DFT results

diamond cubic Si (Fd-3m, cubic), C_i–Bi_Si pair by HSE06 (remark: the host may rearrange around Bi_Si–C_i(0)) => pair binding energy (neutral pair from neutral constituents, energy released on pairing) 0.91 eV
monoclinic ZrO2 (P21/c), Sc on Zr's site next to Ta on Zr's site by HSE06 (remark: the host may rearrange around Sc_Zr(+1)) => pair binding energy (Sc_Zr^{+} + Ta_Zr^{+} ⇌ (Sc_Zr–Ta_Zr)^{2+}, energy released on pairing) -0.02 eV
4H-SiC, N_C–As_Si pair by HSE06 => pair binding energy (As_Si^{+} + N_C^{+} ⇌ (As_Si–N_C)^{2+}, energy released on pairing) -1.06 eV, pair binding energy (As_Si^{+} + N_C^{+} + e⁻ ⇌ (As_Si–N_C)^{+}, energy released on pairing) 0.26 eV, pair binding energy (As_Si^{+} + N_C^{+} + 2 e⁻ ⇌ (As_Si–N_C)^{0}, energy released on pairing) 1.57 eV
zincite (ZnO), Sn_Zn–Cl_O pair by r²SCAN => pair binding energy (Cl_O^{+} + Sn_Zn^{2+} ⇌ (Cl_O–Sn_Zn)^{3+}, energy released on pairing) -1.21 eV
hexagonal La2O3, Y_La–N_O pair by PBE0 (remark: the host may rearrange around N_O–Y_La(+5); N_O–Y_La(+5) may not be converged; the host may rearrange around N_O(+5); N_O(+5) may not be converged) => pair binding energy (N_O^{5+} + Y_La^{0} ⇌ (N_O–Y_La)^{5+}, energy released on pairing) 0.66 eV
rhombohedral LaAlO3 (R-3c, rhombohedral), V_La–Sr_La pair by r²SCAN => pair binding energy (Sr_La^{-} + V_La^{3-} ⇌ (Sr_La–V_La)^{4-}, energy released on pairing) -0.37 eV
cubic Y2O3 (Ia-3, cubic), Ca_Y–Al_Y pair by PBE0 => pair binding energy (Al_Y^{+} + Ca_Y^{-} ⇌ (Al_Y–Ca_Y)^{0}, energy released on pairing) 0.51 eV, pair binding energy (Al_Y^{0} + Ca_Y^{-} ⇌ (Al_Y–Ca_Y)^{-}, energy released on pairing) 0.11 eV
alpha-quartz GeO2 (P3_121, trigonal), V_O–V_Ge pair by r²SCAN (remark: v_Ge–v_O can rearrange into a lower defect; v_Ge can rearrange into a lower defect) => pair binding energy (V_Ge^{0} + V_O^{+} ⇌ (V_Ge–V_O)^{+}, energy released on pairing) 4.01 eV, pair binding energy (V_Ge^{2-} + V_O^{0} ⇌ (V_Ge–V_O)^{2-}, energy released on pairing) 3.17 eV
diamond (C), C_i–Mg_C pair by HSE06 (remark: Mg_C–C_i(+1) has rearranged away from the named sites) => pair binding energy (E_F = E_v + E_g/2, energy released on pairing) 4.76 eV
wurtzite GaN (P63mc), Mg on Ga's site next to interstitial F by HSE06 (remark: Mg_Ga–F_i can rearrange into a lower defect; F_i can rearrange into a lower defect) => pair binding energy (p-type limit, E_F = E_v, energy released on pairing) 1.10 eV, pair binding energy (E_F = E_v + E_g/2, energy released on pairing) 0.03 eV, pair binding energy (n-type limit, E_F = E_c, energy released on pairing) 0.03 eV, pair binding energy (neutral pair from neutral constituents, energy released on pairing) 1.89 eV
α-Al2O3 (R-3c), C on Al's site next to a vacancy of Al by HSE06 (remark: v_Al can rearrange into a lower defect) => pair binding energy (C_Al^{+} + V_Al^{0} ⇌ (C_Al–V_Al)^{+}, energy released on pairing) 1.59 eV, pair binding energy (C_Al^{+} + V_Al^{-} ⇌ (C_Al–V_Al)^{0}, energy released on pairing) 2.00 eV, pair binding energy (C_Al^{+} + V_Al^{2-} ⇌ (C_Al–V_Al)^{-}, energy released on pairing) 2.23 eV, pair binding energy (C_Al^{+} + V_Al^{3-} ⇌ (C_Al–V_Al)^{2-}, energy released on pairing) 2.41 eV
c-BN, Si_B–Si_B pair by r²SCAN => pair binding energy (Si_B^{+} + Si_B^{+} ⇌ (Si_B–Si_B)^{2+}, energy released on pairing) -0.86 eV, pair binding energy (Si_B^{0} + Si_B^{+} ⇌ (Si_B–Si_B)^{+}, energy released on pairing) 0.83 eV, pair binding energy (Si_B^{-} + Si_B^{+} ⇌ (Si_B–Si_B)^{0}, energy released on pairing) 2.14 eV
2H-WSe2, N_Se–Cl_Se pair by HSE06 => pair binding energy (p-type limit, E_F = E_v, energy released on pairing) 0.38 eV, pair binding energy (E_F = E_v + E_g/2, energy released on pairing) 0.74 eV, pair binding energy (n-type limit, E_F = E_c, energy released on pairing) 0.54 eV, pair binding energy (neutral pair from neutral constituents, energy released on pairing) 1.64 eV
α-quartz SiO2 (P3221), C on Si's site next to interstitial Na by HSE06 (remark: the host may rearrange around C_Si–Na_i(-2); some electrons of C_Si–Na_i(-2) may be the host's own; C_Si–Na_i can rearrange into a lower defect; some electrons of C_Si(-2) may be the host's own; the host may rearrange around C_Si(-2); the host may rearrange around Na_i(-1)) => pair binding energy (n-type limit, E_F = E_c, energy released on pairing) 2.05 eV
beta-Si3N4, Hf_Si–B_Si pair by HSE06 => pair binding energy (B_Si^{0} + Hf_Si^{0} ⇌ (B_Si–Hf_Si)^{0}, energy released on pairing) 0.48 eV, pair binding energy (B_Si^{-} + Hf_Si^{0} ⇌ (B_Si–Hf_Si)^{-}, energy released on pairing) 0.38 eV
beta-Ga2O3 (C2/m, monoclinic), Zn_Ga–Ti_Ga pair by HSE06 => pair binding energy (Ti_Ga^{+} + Zn_Ga^{+} ⇌ (Ti_Ga–Zn_Ga)^{2+}, energy released on pairing) -0.12 eV, pair binding energy (Ti_Ga^{+} + Zn_Ga^{0} ⇌ (Ti_Ga–Zn_Ga)^{+}, energy released on pairing) 0.24 eV, pair binding energy (Ti_Ga^{+} + Zn_Ga^{-} ⇌ (Ti_Ga–Zn_Ga)^{0}, energy released on pairing) 0.62 eV, pair binding energy (Ti_Ga^{0} + Zn_Ga^{-} ⇌ (Ti_Ga–Zn_Ga)^{-}, energy released on pairing) 0.06 eV